Simulation summary

Zn₁₅SnGe₈Si₈As₃₂ (P-4, #81) / r2SCANh / volume of the conventional unit cell (64 atoms) 1427 Å³
ZnSe (Fm-3m, #225) / GGA-PBE / volume of the conventional unit cell 156.0 Å³ / number of atoms in the cell 8
Ni₃InGa₂ (P6/mmm, #191) / r²SCAN / volume of the conventional unit cell 88.68 Å³ / number of formula units Z 1
Sc₂PdGa₂ (P4/mbm, #127) / HISS / volume of the conventional unit cell (Z = 2) 181.2 Å³ / volume per atom 18.12 Å³
Ca₂YbAl₂H₂ (I4/mmm, #139) / GGA-PBE / volume of the conventional unit cell (14 atoms) 281.5 Å³
Sr4CaYCu4Ga2O14 (C2) / r²SCAN / volume of the conventional unit cell 665.6 Å³ / number of formula units Z 2 / volume per atom 12.80 Å³
TiNbRu₂ (P4/mmm, #123) / GGA-PBE / volume of the conventional unit cell (Z = 1) 60.92 Å³
Ag₂PbO₂ (C2/c, #15) / GGA-PBE / volume of the conventional unit cell 373.4 Å³ / number of formula units Z 4